Li2TaH5 (R-3m) was studied in r²SCAN, where its cell volume V (hexagonal axes) equals 192.2 Å³, its number of atoms in the cell equals 24 and its volume per atom equals 8.010 Å³. Within r2SCAN+rVV10, Au2(O2)F6 (I41/a) is found to have a cell volume (Z = 4) of 645.6 Å³. Within rMS-RPBEl, CoV2 (I4/mcm) is found to have a cell volume of 149.9 Å³ and a number of formula units Z of 4. Within r²SCAN, Gd2Ge2O7 (P1) is found to have a conventional cell volume of 859.3 Å³, a number of atoms in the cell of 66 and a volume per atom of 13.02 Å³. CsCl-type AuMg was studied in DFT-LDA, where its unit cell volume (2 atoms) equals 33.44 Å³ and its volume per atom equals 16.72 Å³. CaLa2O6Pb (R-3) was studied in HSE, where its unit cell volume (hexagonal axes) equals 464.4 Å³, its number of atoms in the cell equals 30 and its volume per atom equals 15.48 Å³. Within GGA-PBEsol, N2NbTi (P4/mmm) is found to have a cell volume (Z = 1) of 39.79 Å³. Within HSE, LiAg2Ga3O6 (C2/m) is found to have a cell volume V of 280.0 Å³, a number of formula units Z of 2 and a volume per atom of 11.67 Å³. Ba2F2O3Ti (P4/nmm) was studied in GGA-PBEsol, where its conventional cell volume (Z = 2) equals 244.2 Å³ and its volume per atom equals 15.26 Å³. Cd3S2Se (Fdd2) was studied in SevenNet-l3i5 (machine-learned potential), where its unit-cell volume (96 atoms) equals 2632 Å³. Within r²SCAN, AcH3Ir (Pm-3m) is found to have a unit cell volume of 59.30 Å³ and a number of formula units Z of 1. B2 MoW (Pm-3m) was studied in SG4, where its unit cell volume equals 31.12 Å³, its number of formula units Z equals 1 and its volume per atom equals 15.56 Å³. Ag4Cu2Sn2SOTe6 (Cm) was studied in GGA-PBEsol, where its cell volume equals 835.7 Å³, its number of formula units Z equals 2 and its volume per atom equals 26.11 Å³. Within GGA-PBE, Al4As5B (R3m) is found to have a conventional cell volume (hexagonal axes) of 658.4 Å³, a number of atoms in the cell of 30 and a volume per atom of 21.95 Å³. Within r²SCAN, NiN2 (Pnnm) is found to have a unit cell volume of 48.36 Å³ and a number of atoms in the cell of 6. HgLiTe2Tl (I-4m2) was studied in PET-MAD-S 1.6 (machine-learned potential), where its conventional cell volume (Z = 2) equals 303.2 Å³ and its volume per atom equals 30.32 Å³. AlCo2Rh2Ti2Zn (P-4m2) was studied in r2SCAN+rVV10, where its unit cell volume (Z = 1) equals 103.1 Å³. Pd5SbSi (P4/mmm) was studied in r²SCAN, where its conventional cell volume (7 atoms) equals 110.5 Å³. Within r²SCAN, BaCa3Mg8N8 (P-3m1) is found to have a volume of the conventional unit cell of 276.8 Å³ and a number of formula units Z of 1. Ca3IrO6 (P21/c) was studied in HSE, where its unit cell volume equals 255.2 Å³ and its number of atoms in the cell equals 20. Within PET-MAD-S 1.6 (machine-learned potential), CaF4Sr (P4/mmm) is found to have a volume of the conventional unit cell of 89.08 Å³ and a number of formula units Z of 1. Within DFT-LDA, Al3Ga2InSb6 (R3) is found to have a volume of the unit cell (hexagonal axes, 36 atoms) of 1037 Å³. Within r2SCAN+D3(BJ), HfTe6Ti2 (P-31m) is found to have a conventional cell volume of 254.6 Å³ and a number of atoms in the cell of 9. La3O6Sn (R-3) was studied in HSE, where its unit cell volume (hexagonal axes, Z = 6) equals 1044 Å³.